{"formula": "InCd2PO2", "sg": "I4/mmm", "xc": "PBEsol", "unit cell volume (Z = 2) [Å³]": 206.8, "volume per atom [Å³]": 17.23}
{"formula": "Y4Ni2ZnGa", "sg": "R-3m", "xc": "PET-OMat-S (machine-learned potential)", "volume of the conventional unit cell (hexagonal axes) [Å³]": 505.8, "number of atoms in the cell": 24}
{"formula": "V2NiBaK2O8", "sg": "P-3m1", "xc": "r2SCAN+rVV10", "unit-cell volume (14 atoms) [Å³]": 195.3, "volume per atom [Å³]": 13.95}
{"formula": "SnHgCs2Po4", "sg": "P4/nbm", "xc": "r2SCAN+rVV10", "unit cell volume (Z = 2) [Å³]": 655.2}
{"formula": "Pt2Pd2GeSi3", "sg": "Pm", "xc": "PET-OMat-S (machine-learned potential)", "cell volume V [Å³]": 124.9, "number of atoms in the cell": 8}
{"formula": "V2TlRb3Cl9", "sg": "C2/m", "xc": "r2SCAN+U+rVV10", "volume of the unit cell [Å³]": 860.1, "number of formula units Z": 2}
{"formula": "KNbO3 (potassium metaniobate)", "sg": "Amm2", "xc": "r2SCAN", "unit cell volume [Å³]": 130.3, "number of atoms in the cell": 10}
{"formula": "Ge5Si7", "sg": "Cm", "xc": "PET-OMat-S (machine-learned potential)", "cell volume V (Z = 2) [Å³]": 520.1, "volume per atom [Å³]": 21.67}